Calculated properties

When the (110) surface of Sc5Ge2Te2 (space group Cmce) (ending in Sc over Sc and Ge) is calculated with DFT-r2SCAN, the work function φ is 2.99 eV.
When tetragonal Al2HgSb4Si (space group I-42m, tetragonal) (temperature: 300) is calculated with Boltzmann equation in PET-MAD, on a structure that the potential relaxed and DFT didn't, the mean phonon thermal conductivity κ_ph at room temperature from the Peierls-Boltzmann equation with a learned interatomic potential is 6.13 W m-1 K-1, the lattice thermal conductivity along the most conductive direction at room temperature from the Boltzmann transport equation with a machine-learned potential is 6.48 W m-1 K-1, the lowest directional lattice thermal conductivity at room temperature from the Boltzmann transport equation with a machine-learning interatomic potential is 5.43 W m-1 K-1, the ratio of largest to smallest principal lattice thermal conductivity at room temperature from the phonon Boltzmann equation with a machine-learnt potential is 1.19, the mean lattice contribution to the thermal conductivity at room temperature with all elements monoisotopic (Boltzmann equation, machine-learnt potential) is 6.19 W m-1 K-1 and the mean relative phonon linewidth at room temperature (BTE, machine-learning potential) is 0.61 %.
We ran DFT-HSE06 on monoclinic AuGeO6Te (space group C2/c, monoclinic) and found that its calculated VBM–CBM gap is 2.05 eV.
When trigonal F6Mg2Mn (space group P-31m, trigonal) (for T = 300 K) is calculated with r2SCAN+U, the wavenumber below which vibrational modes carry 50% of the heat current is 89 cm-1 and the wavenumber below which vibrational modes carry 90% of the heat current is 235 cm-1.
We ran DFT-r2SCAN on monoclinic Ge4PtRh (space group C2/c, monoclinic) and found that its principal EFG component V_zz at the Rh site is -2.06 ×10²¹ V/m².
We ran r2SCAN with HSE06 band edges on bismuth-site terbium in triclinic BiO6VZn2 (space group P-1, triclinic) and found that its unpaired electron count excluding 4f shells at charge +1 is 1 and its unpaired electron count excluding 4f shells at charge 0 is 0.00.
We ran PET-OMat-S (machine-learned potential) on tetragonal AgInMg2Se4 (space group I-42m, tetragonal) ((100) plane strained biaxially by -1.5%) (remark: without LO-TO splitting) and found that its highest Γ-point phonon frequency is 273 cm-1.
We ran SCAN0 on rhombohedral Mg4S3Se2Zn (space group R3m, rhombohedral) ((0001) plane strained biaxially by +0.5%) and found that its calculated minimum vertical band gap is 4.258 eV.